DFT results

crystal & symmetry & method & rms vibrational amplitude of Th in the a direction at 298 K [Å] & rms displacement of Th along the b axis at 298 K [Å] & Th c-axis RMS displacement at 298 K [Å] & rms vibrational amplitude of C in the a direction at 298 K [Å] & rms displacement of C along the b axis at 298 K [Å] & C c-axis RMS displacement at 298 K [Å] \\
\hline
ThCN & C2/m & r2SCAN meta-GGA & 0.064 & 0.065 & 0.067 & 0.109 & 0.124 & 0.091 \\